First-principles data

r2SCAN predicts that LiTcO₄·3H₂O [P6₃mc] (remark: signs depend on the cell's orientation) has a SHG coefficient d31 of 1.09 pm/V and a SHG coefficient d33 of 0.30 pm/V.